orthorhombic intermetallic Ca2RhCuGa (No. 44), at 1 GPa / DFT-PBEsol / volume 19.7 Å³ per atom
orthorhombic intermetallic SrMgGa3 (No. 63) / DFT-r2SCAN / mean Bader basin volume (Sr) 19.7 Å³ / mean Bader basin volume (Mg) 9.0 Å³ / mean Bader basin volume (Ga) 29.4 Å³